Compound & Symmetry & Theory & Result \\
\hline
AlTaW2O8 & P2/c & r2SCAN+U & effective mass of electrons 1.70 m_e \\
FeEu$_2$H$_6$ & Fm-3m & r²SCAN & VBM offset between the two spin channels 1.63 eV; fully spin-polarised energy range at the bottom of the conduction band 0.24 eV \\